Simulation summary

tetragonal AlNb2Sc in P4/mmm, tetragonal by DFT-r2SCAN (remark: without LO-TO splitting) → highest zone-center phonon frequency 344 cm⁻¹
monoclinic Hf2PdSi2 in C2/m, monoclinic by DFT-PBEsol (remark: without LO-TO splitting) → highest zone-center phonon frequency 465 cm⁻¹